We ran HSE12s on SrAuSn2Si (#107) and found that its cell volume (Z = 2) is 245.8 Å³. We ran GGA-PBEsol on Mg2CdCo3O6 (#146) (remark: not the ground state) and found that its unit cell volume (hexagonal axes, Z = 3) is 436.9 Å³ and its volume per atom is 12.14 Å³. When CuAgCdSnSTe3 (#1) is calculated with N12, the conventional cell volume (8 atoms) is 231.8 Å³. When TlNdTe2 (#166) is calculated with GGA-PBE, the unit-cell volume (hexagonal axes) is 445.2 Å³ and the number of atoms in the cell is 12. When Ca2Cu4GeAs3 (#115) is calculated with HSE, the unit cell volume is 177.3 Å³ and the number of formula units Z is 1. We ran r²SCAN on Hf7Si (#11) and found that its unit cell volume (80 atoms) is 1690 Å³ and its volume per atom is 21.13 Å³. We ran GGA-PBEsol on InO (#139) and found that its volume of the unit cell (8 atoms) is 145.0 Å³. We ran GGA-PBE on NiAs-type MnSe and found that its conventional cell volume (Z = 2) is 76.60 Å³. When Ca2MgS3 (#71) is calculated with GGA-PBEsol, the unit cell volume is 248.9 Å³ and the number of formula units Z is 2. When TiRe3S4Te4 (R3m) is calculated with GGA-PBEsol, the cell volume (hexagonal axes) is 773.8 Å³ and the number of atoms in the cell is 36. When HoCu4Ag (#216) is calculated with r²SCAN, the volume of the conventional unit cell is 350.9 Å³ and the number of formula units Z is 4. We ran r²SCAN+U+rVV10 on Tl3Cd2MnCl9 (P-3m1) and found that its unit cell volume is 396.4 Å³ and its number of atoms in the cell is 15. We ran r²SCAN on CaLaCu (#63) and found that its conventional cell volume (Z = 4) is 371.7 Å³ and its volume per atom is 30.98 Å³. We ran r²SCAN on Ru3Al2Si (Immm) and found that its conventional cell volume is 308.4 Å³ and its number of atoms in the cell is 24. We ran GGA-PBEsol on SnO2 (#152) and found that its conventional cell volume (Z = 3) is 148.3 Å³ and its volume per atom is 16.48 Å³. When SnGe2S3 (Cm) is calculated with r²SCAN, the volume of the conventional unit cell is 275.9 Å³, the number of formula units Z is 2 and the volume per atom is 22.99 Å³. When SrEu(CO3)2 (Pm) is calculated with r²SCAN, the volume of the conventional unit cell (10 atoms) is 132.4 Å³ and the volume per atom is 13.24 Å³. We ran r²SCAN+SOC on AuSbSn (#129) and found that its volume of the unit cell is 149.0 Å³ and its number of atoms in the cell is 6. When CsRbLi2SSe (#38) is calculated with HSE, the volume of the conventional unit cell is 427.9 Å³ and the number of atoms in the cell is 12. We ran GGA-PBEsol on FeNiMn2O6 (R3) (remark: not the ground state; doubtful: the cell isn't fully relaxed) and found that its unit cell volume (hexagonal axes) is 282.7 Å³, its number of formula units Z is 3 and its volume per atom is 9.425 Å³. We ran GGA-PBEsol on HgS (I-4m2) and found that its unit cell volume is 102.0 Å³ and its number of atoms in the cell is 4. When Pt3PdNi2Si6 (#25) is calculated with SOGGA, the unit cell volume is 158.0 Å³ and the number of atoms in the cell is 12. We ran HSE on ScRhGa (#187) and found that its unit cell volume is 50.03 Å³ and its number of atoms in the cell is 3. When hcp Sn (P63/mmc) is calculated with GFN1-xTB (tight binding), the unit cell volume is 40.11 Å³, the number of atoms in the cell is 2 and the volume per atom is 20.06 Å³. We ran HSE on BeZnS2 (#33) and found that its conventional cell volume (Z = 4) is 270.5 Å³ and its volume per atom is 16.90 Å³. We ran r²SCAN+rVV10 on CrSBr (Pmmn) and found that its volume of the unit cell (Z = 2) is 133.2 Å³. When CH7P7O4 (Pc) is calculated with rVV10, the cell volume V is 558.6 Å³ and the number of formula units Z is 2. When PtCu3Al4 (P4/mmm) is calculated with GGA-PBEsol, the unit cell volume is 107.6 Å³, the number of formula units Z is 1 and the volume per atom is 13.45 Å³. When In2GaO4F (#62) is calculated with r²SCAN, the volume of the conventional unit cell (Z = 4) is 377.9 Å³ and the volume per atom is 11.81 Å³. When In2Po2Te (#9) is calculated with r²SCAN+rVV10, the volume of the unit cell (Z = 4) is 756.2 Å³. When MgSnN2 (#156) is calculated with PET-MAD-S 1.6 (machine-learned potential), the unit cell volume is 56.35 Å³ and the number of atoms in the cell is 4. We ran PET-MAD-S 1.6 (machine-learned potential) on Li2TlAsS4 (I-42m) and found that its unit cell volume (Z = 2) is 363.3 Å³.